{"formula": "Zn2Cu2Hf", "sg": "Pmmn", "xc": "r2SCAN meta-GGA", "nearest neighbours (Cu–Zn) [Å]": 2.43, "nearest neighbours (Hf–Cu) [Å]": 2.84}